DFT results

Calculations on a Te vacancy in trigonal MgGeTeO₆ (space group No. 163) with HSE06 (remark: further charges may be stable) yield a (-2/-1) charge transition level above the VBM of 3.61 eV.
Calculations on a H interstitial defect in rhombohedral rhodium(III) fluoride (RhF₃) (space group No. 167) with r²SCAN with HSE06 band edges yield a (0/+1) charge transition level above the VBM of 2.06 eV and a (0/+1) charge transition level below the CBM of 1.08 eV.